DFT results

[r²SCAN+rVV10] KNbI3 (C2/m, #12): unit-cell volume = 679.2 Å³, number of atoms in the cell = 20, volume per atom = 33.96 Å³
[PBE] ordered Hg0.5Zn0.5Te (R3m, #160): unit cell volume (hexagonal axes, 12 atoms) = 397.8 Å³, volume per atom = 33.15 Å³
[MACE-MPA-0 (machine-learned potential)] cubic K2SnCl6 (Fm-3m): volume of the unit cell (Z = 4) = 1064 Å³
[PBEsol+D3(BJ)] defect chalcopyrite CdAl2Te4: cell volume = 420.0 Å³, number of atoms in the cell = 14
[PBEsol] NbGaN2 (P3m1, #156): cell volume V = 49.44 Å³, number of atoms in the cell = 4
[r²SCAN] Pb3O5 (Cmce, #64): volume of the unit cell (128 atoms) = 1952 Å³
[r²SCAN+D3(BJ)] zirconium nitride bromide (ZrNBr) (Pmmn, #59): unit cell volume = 128.9 Å³, number of atoms in the cell = 6
[HSE06] CaScO2Cl (C2/m, #12): volume of the conventional unit cell (20 atoms) = 350.2 Å³, volume per atom = 17.51 Å³
[RPBE] ZrW (Cmmm): unit cell volume (4 atoms) = 75.80 Å³
[PET-OMat-S (machine-learned potential)] HfZr3Pb2As2 (P-6m2, #187): cell volume V = 367.2 Å³, number of formula units Z = 2
[r²SCAN] Fe4Ga13 (C2/m, #12): unit cell volume (Z = 6) = 1504 Å³
[HSEsol] TaCl3 (C2/m): volume of the unit cell = 394.7 Å³, number of atoms in the cell = 16, volume per atom = 24.67 Å³